Computed values

Q: What does r²SCAN+rVV10 with HSE06 band edges give for Br_Se in CuPSe₅Ti in P1̄ (site 2i at 0.06 0.23 0.53)?
A: The trap level Et − Ev (+/0) is 0.27 eV and the trap depth Ec − Et (+/0) is 0.67 eV.

Q: What does DD-RSH-CAM give for Nᵢ in CCa₄N₄ in Pnma?
A: The trap level Et − Ev (−/3−) is 2.75 eV and the trap depth Ec − Et (−/3−) is 0.67 eV.

Q: What does r²SCAN with HSE06 band edges give for Oᵢ in tetragonal Er₂Ge₂O₇ (remark: further charges may be stable; 4f levels left out)?
A: The trap level Et − Ev (2+/+) is 0.55 eV, the trap depth Ec − Et (2+/+) is 5.23 eV, the trap level Et − Ev (+/0) is 1.04 eV and the trap depth Ec − Et (+/0) is 4.73 eV.

Q: What does r²SCAN with HSE06 band edges give for Cr_Y in O₂RbY in R3̄m?
A: The trap level Et − Ev (3+/2+) is 0.92 eV, the trap depth Ec − Et (3+/2+) is 4.24 eV, the trap level Et − Ev (2+/+) is 1.39 eV, the trap depth Ec − Et (2+/+) is 3.77 eV, the trap level Et − Ev (+/0) is 1.90 eV and the trap depth Ec − Et (+/0) is 3.26 eV.

Task: estimate the r²SCAN+rVV10 with HSE06 band edges result for Ni_Mg in AgGaMg₂Te₄ in I4̄2m.
Answer: trap level Et − Ev (+/0) 0.23 eV, trap depth Ec − Et (+/0) 1.95 eV, trap level Et − Ev (0/−) 1.33 eV and trap depth Ec − Et (0/−) 0.85 eV

Task: estimate the DFT-r2SCAN result for Y_Zr in ordered Hf₀.₅Zr₀.₅O₂ in Pc (an ordered alloy).
Answer: trap level Et − Ev (0/−) 0.02 eV

Q: What does r²SCAN with HSE06 band edges give for Vac_Ag in Ag₆O₂₀Te₄W₃ in C2/c (site 8f at 0.18 0.18 0.98) (remark: further charges may be stable)?
A: The trap level Et − Ev (0/−) is 0.88 eV and the trap depth Ec − Et (0/−) is 3.00 eV.

Q: What does r²SCAN with HSE06 band edges give for La vacancy in La3CuGeS7 in P63 (remark: further charges may be stable)?
A: The trap level Et − Ev (+/2−) is 0.69 eV, the trap depth Ec − Et (+/2−) is 2.02 eV, the trap level Et − Ev (2−/3−) is 1.38 eV and the trap depth Ec − Et (2−/3−) is 1.33 eV.

Task: estimate the DFT-HSE06 result for Sb_Ge in ordered Sn₀.₈₇₅Ge₀.₁₂₅O₂ in Immm.
Answer: trap level Et − Ev (+/0) 2.81 eV and trap depth Ec − Et (+/0) 0.02 eV

Q: What does DFT-HSE06 give for Oᵢ in N₂O₃Zr₃ in Cmcm?
A: The trap level Et − Ev (0/2−) is 1.88 eV and the trap depth Ec − Et (0/2−) is 2.20 eV.

Q: What does r²SCAN+rVV10 with HSE06 band edges give for Vac_Cd in As₄CdMgSn₂ in I4̄ (remark: further charges may be stable)?
A: The trap level Et − Ev (0/2−) is 0.29 eV and the trap depth Ec − Et (0/2−) is 0.55 eV.

Q: What does DFT-HSE06 give for Br on O's site in amorphous Si4O5N2 (mean over sites) (remark: this method failed its lab check in oxides; a learned potential made the glass; HSE06 spreads holes too much in silica)?
A: The trap level Et − Ev (0/−) is 2.24 eV, the trap depth Ec − Et (0/−) is 3.22 eV, the trap level Et − Ev (+/−) is 2.54 eV and the trap depth Ec − Et (+/−) is 2.92 eV.

Task: estimate the r²SCAN with HSE06 band edges result for Hᵢ in CaGeO₅Zr in P1̄.
Answer: trap level Et − Ev (+/−) 4.32 eV and trap depth Ec − Et (+/−) 1.35 eV

Q: What does DFT-HSE06 give for Vac_K in CdK₂O₂ in Pbcn (remark: further charges may be stable)?
A: The trap level Et − Ev (0/−) is 0.61 eV and the trap depth Ec − Et (0/−) is 2.12 eV.

Q: What does DFT-HSE06 give for C_O in O₇P₂Zr in Pnnm (site 2c at 0 0.5 0) (remark: further charges may be stable; The perfect crystal gains by a distortion that a defect or a carrier set off in another calculation, so it is probably unstable at 0 K, and these numbers are for the undistorted form)?
A: The trap level Et − Ev (2+/0) is 2.29 eV, the trap depth Ec − Et (2+/0) is 3.78 eV, the trap level Et − Ev (0/−) is 3.83 eV, the trap depth Ec − Et (0/−) is 2.24 eV, the trap level Et − Ev (−/2−) is 4.84 eV and the trap depth Ec − Et (−/2−) is 1.23 eV.

Q: What does PBE0 give for Ca_Zr-Ca_Zr in monoclinic O₂Zr (remark: the host may rearrange around Ca_Zr–Ca_Zr(-1); the host may rearrange around Ca_Zr–Ca_Zr(-2))?
A: The trap level Et − Ev (−/2−) is 1.55 eV.

Q: What does DFT-HSE06 give for Baᵢ in Al₄BaO₇ in Pnma (remark: further charges may be stable)?
A: The trap level Et − Ev (2+/+) is 5.14 eV and the trap depth Ec − Et (2+/+) is 0.89 eV.

Q: What does DD-RSH-CAM give for Hᵢ in ordered Mg₀.₂₅Zn₀.₇₅S in I4̄2m?
A: The trap level Et − Ev (+/−) is 2.77 eV and the trap depth Ec − Et (+/−) is 1.64 eV.

Q: What does DFT-HSE06 give for holes trapped by the film itself in amorphous La₂Hf₂O₇ (mean over sites) (remark: this method failed its lab check; a learned potential made the glass)?
A: The trap level Et − Ev (2+/+) is 1.61 eV, the trap depth Ec − Et (2+/+) is 3.72 eV, the trap level Et − Ev (+/0) is 0.78 eV, the trap depth Ec − Et (+/0) is 4.55 eV, the trap level Et − Ev (2+/0) is 1.20 eV and the trap depth Ec − Et (2+/0) is 4.14 eV.

Q: What does r²SCAN with HSE06 band edges give for interstitial O in Ca4NiO6 in R-3c (remark: further charges may be stable)?
A: The trap level Et − Ev (2+/+) is 0.01 eV, the trap depth Ec − Et (2+/+) is 3.03 eV, the trap level Et − Ev (+/0) is 0.58 eV and the trap depth Ec − Et (+/0) is 2.46 eV.

Task: estimate the DFT-HSE06 result for F_O in melilite-type Ba₂Ge₂MgO₇ (site 4e at 0.36 0.86 0.73).
Answer: trap level Et − Ev (+/−) 3.99 eV and trap depth Ec − Et (+/−) 1.53 eV

Q: What does r²SCAN with HSE06 band edges give for Zn_C in 4H-CSi in P6₃mc (site 2b at 1/3 2/3 0.44) (remark: further charges may be stable)?
A: The trap level Et − Ev (4+/3+) is 0.26 eV, the trap depth Ec − Et (4+/3+) is 2.88 eV, the trap level Et − Ev (3+/2+) is 0.64 eV, the trap depth Ec − Et (3+/2+) is 2.51 eV, the trap level Et − Ev (2+/+) is 1.00 eV and the trap depth Ec − Et (2+/+) is 2.14 eV.

Task: estimate the PBE0 result for Si_Hf-N_O in monoclinic HfO₂ (remark: N_O–Si_Hf(+5) can rearrange into a lower defect; N_O–Si_Hf(+4) has rearranged away from the named sites).
Answer: trap level Et − Ev (5+/4+) 0.54 eV

Task: estimate the r²SCAN+rVV10 with HSE06 band edges result for N_Se in ordered Cd₀.₅Zn₀.₅Se in P4̄m2 (remark: further charges may be stable).
Answer: trap level Et − Ev (0/−) 0.23 eV and trap depth Ec − Et (0/−) 1.61 eV